Computed values

We ran LAK on MgO (space group Fm-3m) and found that its isotropic shear modulus is 137 GPa, its isotropic Young's modulus is 326 GPa, its isotropic Poisson's ratio is 0.184, its elastic constant C11 is 317 GPa, its elastic constant C12 is 99.2 GPa and its elastic constant C13 is 99.2 GPa. In experiments on it, the shear modulus is 128 GPa (cubic, polycrystal, 293 K), the Young's modulus is 310 GPa (NaCl type, polycrystal), the Poisson's ratio is 0.18 (rock salt, 293 K), the C11 is 297.08 GPa (single crystal, 298 K) and the C12 is 95.36 GPa (single crystal, 298 K).